DFT results

CdZn in P-6m2 / PBEsol / unit cell volume: 35.79 Å³ / number of formula units Z: 1
HfZrO4 (hafnium zirconate) in Cmmm / PBEsol / unit cell volume (12 atoms): 150.4 Å³
TiGaSn in Pmmm / r2SCAN / unit cell volume: 64.47 Å³ / number of formula units Z: 1
Pb2FeNbO6 in P4/mmm / PBEsol (remark: doubtful) / unit cell volume (Z = 1): 123.7 Å³
SrO2 in Pna21 / HSE06 / unit cell volume: 178.3 Å³ / number of atoms in the cell: 12
MgCdP4 in Pc / r2SCAN+rVV10 / unit cell volume: 276.1 Å³ / number of formula units Z: 2 / volume per atom: 23.01 Å³
In2O in Imma / r2SCAN / unit cell volume (Z = 16): 1078 Å³ / volume per atom: 22.45 Å³
YAg2 in I4/mmm / PBE0 / unit cell volume (Z = 2): 129.0 Å³ / volume per atom: 21.50 Å³
Ni2AuAlSb2 in R3m / MACE-MPA-0 (machine-learned potential) / unit cell volume (hexagonal axes): 329.8 Å³ / number of formula units Z: 3
Ta2NiRh in I4/mmm / r2SCAN / unit cell volume (8 atoms): 118.7 Å³
Pt2SnPdSe8 in P-1 / r2SCAN+D3(BJ) / unit cell volume (Z = 1): 265.5 Å³
CsRbZnTe in F-43m / r2SCAN / unit cell volume (16 atoms): 683.7 Å³
AgO2 in Fd-3m / MACE-MPA-0 (machine-learned potential) / unit cell volume (Z = 16): 773.7 Å³
InGa2AlP3Sb in Pm / AM05 / unit cell volume: 383.4 Å³ / number of formula units Z: 2 / volume per atom: 23.96 Å³
ZnBe3Te4 in C2 / r2SCAN / unit cell volume: 768.0 Å³ / number of formula units Z: 4
LiSrHfPd in P4/nmm / r2SCAN / unit cell volume: 194.9 Å³ / number of atoms in the cell: 8 / volume per atom: 24.36 Å³